Crystal & Symmetry & Method & Electron effective mass along the b axis [m_0] & Conduction-band effective mass at 9° from the c axis [m_0] & Electron mass in a direction 9° away from the perpendicular to the b–c plane [m_0] \\
\hline
K3NaZn2Sn2 & Pm, no. 6 & DFT-r2SCAN & 0.33 & 1.1 & 1.3 \\